First-principles data

HgMn3Te4 in R3m
functional: MACE-MPA-0 (machine-learned potential)
remark: not the ground state
cell volume V (hexagonal axes, Z = 3): 817.0 Å³

Hf2MgN4Sc in Pmma
functional: DFT (r2SCAN)
cell volume V (16 atoms): 180.2 Å³